DFT results

BaSrVS4 (P21/m) / r²SCAN+rVV10 / ratio of bulk to shear moduli (K/G): 2.36 / longitudinal sound velocity: 3.96 km/s / transverse elastic wave velocity vt: 2.06 km/s / vm: 2.31 km/s / TD: 232 K / amorphous limit of the lattice thermal conductivity: 0.51 W/mK
ScInS₃ (C2/m) / r2SCAN meta-GGA / formation energy from the elements: -1.4 eV per atom
SrRh₆Si₃As (P6̄m2) / r2SCAN meta-GGA / EFG tensor eigenvalue Vzz for As: 3.13 ×10²¹ V/m² / quadrupole asymmetry parameter for arsenic: 0.00 / magnitude of e²qQ/h at the As site: 23.6 MHz / max. NQR freq. (As): 11.8 MHz
PaTa₆Cl₁₈ (R3̄) / r²SCAN+rVV10 / second-order elastic constant C11: 38.3 GPa / second-order elastic constant C12: 5.2 GPa / second-order elastic constant C13: 12.4 GPa / second-order elastic constant C33: 46.3 GPa / second-order elastic constant C44: 18.1 GPa / second-order elastic constant C14: -6.1 GPa
Pt₇Zn₁₂ (Pbam) / r2SCAN meta-GGA / nearest-neighbour bond length d(Pt–Zn): 2.59 Å / Zn–Zn nearest-neighbor distance: 2.59 Å
Ra (Im-3m) / r2SCAN meta-GGA / plasma frequency ωp: 2.83 eV / √⟨v_F²⟩: 4.76 ×10⁵ m/s / ρ0 × λ: 30.1 ×10⁻¹⁶ Ω m²
InGaAl₂As₂Sb₂ (P2) / HSE06 hybrid DFT / ω_max(Γ) of the simulation cell: 342.3 cm⁻¹
La₃TiSb₅ (P6₃/mcm), uniaxial strain ∥ [112̄0]: -3% / HSEsol (remark: doubtful) / density of electronic states g(E) within roughly 0.4 eV on either side of the Fermi level: 0.251 states/eV per atom
ScGa₂N₃ (Immm) / r²SCANh / calculated E_gap: 2.8 eV
RbTl₂TaBr₈ (P2/m) / r²SCAN+rVV10 / conduction-band effective mass at 11° from the c axis: 1.4 m0 / effective mass of electrons at an angle of 11° to the normal of the (100) plane: 2.0 m0 / electron effective mass along [010]: 7.0 m0
K₄SrPu₃O₁₂ (Im3̄m) / r2SCAN meta-GGA / volume magnetization μ0M: 0.22 T
TeSe₅ (C2), evaluated at temperature T = 600 K / r²SCAN+rVV10 / lattice contribution to the thermal conductivity along a within one grain of size 100 nm: 0.38 W/mK / grain-interior phonon thermal conductivity parallel to b at 100 nm grain size: 0.45 W/mK / lattice thermal conductivity along the c axis within a single 100 nm grain: 1.3 W/mK